Calculated properties

[DFT-r2SCAN] TaMo3Ga2C2 (P3m1): bulk modulus B = 202 GPa
[DFT-r2SCAN] MnRhIr2 (P4/mmm): bulk modulus B = 265 GPa
[DFT-r2SCAN] PrP5 (P2_1/m): bulk modulus B = 64 GPa
[DFT-r2SCAN] Ag8Te (I4/mmm): bulk modulus B = 89 GPa